Ba<sub>3</sub>BiI<sub>3</sub> (space group #221) by r2SCAN shifted to the HSE06 gap + SOC → α at 589 nm (direct transitions only) 11 per μm, limiting efficiency of a 0.5-micrometre-thick solar cell based on the direct absorption spectrum 26.8 %
TiAuIn (space group F-43m) by r2SCAN shifted to the HSE06 gap → α at 589 nm (direct transitions only) 76 per μm, limiting efficiency of a 0.5-micrometre-thick solar cell based on the direct absorption spectrum 16.2 %
rock-salt CaTe (space group #225) by r2SCAN shifted to the HSE06 gap + SOC → α at 589 nm (direct transitions only) 0.00 per μm, limiting efficiency of a 0.5-micrometre-thick solar cell based on the direct absorption spectrum 1.3 %
Rb<sub>2</sub>PbGeI<sub>6</sub> (space group #225) by r2SCAN+rVV10 shifted to the HSE06 gap → α at 589 nm (direct transitions only) 13 per μm, limiting efficiency of a 0.5-micrometre-thick solar cell based on the direct absorption spectrum 31.2 %
Y<sub>3</sub>Au<sub>3</sub>Bi<sub>4</sub> (space group #220) by r2SCAN+rVV10 shifted to the HSE06 gap → α at 589 nm (direct transitions only) 66 per μm, limiting efficiency of a 0.5-micrometre-thick solar cell based on the direct absorption spectrum 20.4 %